Calculated properties

Calculations on Li3Y3USe8 [R-3m, no. 166] with r2SCAN+rVV10 shifted to the HSE06 gap yield a computed absorption onset relative to the band gap of 0.04 eV, a photon energy at which the direct absorption coefficient reaches 10 μm⁻¹ of 3.69 eV, an α_dir(589 nm) of 0.00 per μm and an ideal PCE at 0.5 μm absorber thickness (direct transitions only) of 13.7 %.

Calculations on Bi4GeS7 [P-3m1] with r2SCAN shifted to the HSE06 gap with spin–orbit coupling yield a computed absorption onset relative to the band gap of 0.18 eV, a photon energy at which the direct absorption coefficient reaches 10 μm⁻¹ of 1.54 eV, an α_dir(589 nm) of 29 per μm and an ideal PCE at 0.5 μm absorber thickness (direct transitions only) of 20.8 %.

Calculations on RaMg2As2 [P-3m1, no. 164] with r2SCAN+rVV10 shifted to the HSE06 gap yield a computed absorption onset relative to the band gap of 0.23 eV, a photon energy at which the direct absorption coefficient reaches 10 μm⁻¹ of 2.26 eV, an α_dir(589 nm) of 2.4 per μm and an ideal PCE at 0.5 μm absorber thickness (direct transitions only) of 20.8 %.

Calculations on ordered Ba1.5Ca0.5Si [Ibam, no. 72] with r2SCAN shifted to the HSE06 gap yield a computed absorption onset relative to the band gap of 0.05 eV, a photon energy at which the direct absorption coefficient reaches 10 μm⁻¹ of 1.49 eV, an α_dir(589 nm) of 49 per μm and an ideal PCE at 0.5 μm absorber thickness (direct transitions only) of 6.5 %.

With r2SCAN+rVV10 shifted to the HSE06 gap, we obtain for RbAgPtBr6 [P312, no. 149] a computed absorption onset relative to the band gap of 0.10 eV, a photon energy at which the direct absorption coefficient reaches 10 μm⁻¹ of 2.31 eV, an α_dir(589 nm) of 0.00 per μm and an ideal PCE at 0.5 μm absorber thickness (direct transitions only) of 11.7 %.

Calculations on EuIr2P2 [P3221] with r2SCAN shifted to the HSE06 gap yield a computed absorption onset relative to the band gap of 0.01 eV, a photon energy at which the direct absorption coefficient reaches 10 μm⁻¹ of 0.78 eV, an α_dir(589 nm) of 54 per μm and an ideal PCE at 0.5 μm absorber thickness (direct transitions only) of 23.4 %.

With r2SCAN shifted to the HSE06 gap, we obtain for La2PuO6 [Immm, no. 71] a computed absorption onset relative to the band gap of 0.17 eV, a photon energy at which the direct absorption coefficient reaches 10 μm⁻¹ of 2.53 eV, an α_dir(589 nm) of 2.1 per μm and an ideal PCE at 0.5 μm absorber thickness (direct transitions only) of 20.9 %.

Calculations on TaWO5 [C2/c, no. 15] with r2SCAN+U shifted to the HSE06 gap yield a computed absorption onset relative to the band gap of 1.40 eV, a photon energy at which the direct absorption coefficient reaches 10 μm⁻¹ of 3.21 eV, an α_dir(589 nm) of 0.88 per μm and an ideal PCE at 0.5 μm absorber thickness (direct transitions only) of 13.1 %.

Calculations on Mn2P3O10 [P-1, no. 2] with r2SCAN+U shifted to the HSE06 gap yield a computed absorption onset relative to the band gap of 0.09 eV, a photon energy at which the direct absorption coefficient reaches 10 μm⁻¹ of 2.77 eV, an α_dir(589 nm) of 0.00 per μm and an ideal PCE at 0.5 μm absorber thickness (direct transitions only) of 10.0 %.

With r2SCAN+U shifted to the HSE06 gap, we obtain for FeWO4 [Cmmm, no. 65] a computed absorption onset relative to the band gap of 0.60 eV, a photon energy at which the direct absorption coefficient reaches 10 μm⁻¹ of 2.53 eV, an α_dir(589 nm) of 2.8 per μm and an ideal PCE at 0.5 μm absorber thickness (direct transitions only) of 14.7 %.

With r2SCAN+rVV10 shifted to the HSE06 gap, we obtain for K2Ac2PaTe6 [C2/m] a computed absorption onset relative to the band gap of 0.06 eV, a photon energy at which the direct absorption coefficient reaches 10 μm⁻¹ of 3.81 eV, an α_dir(589 nm) of 0.00 per μm and an ideal PCE at 0.5 μm absorber thickness (direct transitions only) of 7.6 %.

Calculations on Ca3PuHf2N6 [C2/m, no. 12] with r2SCAN shifted to the HSE06 gap yield a computed absorption onset relative to the band gap of 0.04 eV, a photon energy at which the direct absorption coefficient reaches 10 μm⁻¹ of 1.93 eV, an α_dir(589 nm) of 14 per μm and an ideal PCE at 0.5 μm absorber thickness (direct transitions only) of 31.7 %.

Calculations on ErCoH6 [R-3m, no. 166] with r2SCAN shifted to the HSE06 gap (remark: 4f levels left out) yield a computed absorption onset relative to the band gap of 1.12 eV, a photon energy at which the direct absorption coefficient reaches 10 μm⁻¹ of 3.75 eV, an α_dir(589 nm) of 0.00 per μm and an ideal PCE at 0.5 μm absorber thickness (direct transitions only) of 0.9 %.

With r2SCAN+rVV10 shifted to the HSE06 gap, we obtain for KIBrF [R3m, no. 160] a computed absorption onset relative to the band gap of 0.88 eV, a photon energy at which the direct absorption coefficient reaches 10 μm⁻¹ of 5.03 eV, an α_dir(589 nm) of 0.00 per μm and an ideal PCE at 0.5 μm absorber thickness (direct transitions only) of 4.3 %.

With r2SCAN+rVV10 shifted to the HSE06 gap, we obtain for Rb3Pm2TmTe6 [C2/m, no. 12] (remark: 4f levels left out) a computed absorption onset relative to the band gap of 0.84 eV, a photon energy at which the direct absorption coefficient reaches 10 μm⁻¹ of 2.86 eV, an α_dir(589 nm) of 0.00 per μm and an ideal PCE at 0.5 μm absorber thickness (direct transitions only) of 5.2 %.

With r2SCAN+U shifted to the HSE06 gap, we obtain for MgCo5(P2O7)4 [P-1, no. 2] a computed absorption onset relative to the band gap of 0.00 eV, a photon energy at which the direct absorption coefficient reaches 10 μm⁻¹ of 2.76 eV, an α_dir(589 nm) of 0.48 per μm and an ideal PCE at 0.5 μm absorber thickness (direct transitions only) of 18.4 %.

Calculations on ZrSnSe3S [Pmn2_1, no. 31] with r2SCAN+rVV10 shifted to the HSE06 gap yield a computed absorption onset relative to the band gap of 0.62 eV, a photon energy at which the direct absorption coefficient reaches 10 μm⁻¹ of 1.70 eV, an α_dir(589 nm) of 17 per μm and an ideal PCE at 0.5 μm absorber thickness (direct transitions only) of 9.7 %.

Calculations on Rb4OsO4 [C2/m, no. 12] with r2SCAN shifted to the HSE06 gap yield a computed absorption onset relative to the band gap of 0.09 eV, a photon energy at which the direct absorption coefficient reaches 10 μm⁻¹ of 4.44 eV, an α_dir(589 nm) of 0.00 per μm and an ideal PCE at 0.5 μm absorber thickness (direct transitions only) of 6.1 %.

With r2SCAN+U shifted to the HSE06 gap, we obtain for MnO(SO4) [Pnma] a computed absorption onset relative to the band gap of 0.12 eV, a photon energy at which the direct absorption coefficient reaches 10 μm⁻¹ of 3.56 eV, an α_dir(589 nm) of 2.2 per μm and an ideal PCE at 0.5 μm absorber thickness (direct transitions only) of 19.4 %.

Calculations on HgPdS2 [C2/c] with r2SCAN+rVV10 shifted to the HSE06 gap yield a computed absorption onset relative to the band gap of 0.60 eV, a photon energy at which the direct absorption coefficient reaches 10 μm⁻¹ of 2.87 eV, an α_dir(589 nm) of 0.00 per μm and an ideal PCE at 0.5 μm absorber thickness (direct transitions only) of 9.1 %.

With r2SCAN shifted to the HSE06 gap with spin–orbit coupling, we obtain for Al2BiSb [I-42d] a computed absorption onset relative to the band gap of 0.16 eV, a photon energy at which the direct absorption coefficient reaches 10 μm⁻¹ of 1.94 eV, an α_dir(589 nm) of 25 per μm and an ideal PCE at 0.5 μm absorber thickness (direct transitions only) of 24.8 %.

Calculations on RbLuMnTe3 [Cmcm, no. 63] with r2SCAN+rVV10 shifted to the HSE06 gap yield a computed absorption onset relative to the band gap of 0.25 eV, a photon energy at which the direct absorption coefficient reaches 10 μm⁻¹ of 2.72 eV, an α_dir(589 nm) of 0.00 per μm and an ideal PCE at 0.5 μm absorber thickness (direct transitions only) of 11.4 %.

Calculations on Ba4Hf3S10 [I4/mmm, no. 139] with r2SCAN+rVV10 shifted to the HSE06 gap yield a computed absorption onset relative to the band gap of 0.62 eV, a photon energy at which the direct absorption coefficient reaches 10 μm⁻¹ of 2.62 eV, an α_dir(589 nm) of 1.0 per μm and an ideal PCE at 0.5 μm absorber thickness (direct transitions only) of 15.9 %.

With r2SCAN shifted to the HSE06 gap, we obtain for TlCr3S5 [C2/m, no. 12] a computed absorption onset relative to the band gap of 0.74 eV, a photon energy at which the direct absorption coefficient reaches 10 μm⁻¹ of 2.59 eV, an α_dir(589 nm) of 0.10 per μm and an ideal PCE at 0.5 μm absorber thickness (direct transitions only) of 10.9 %.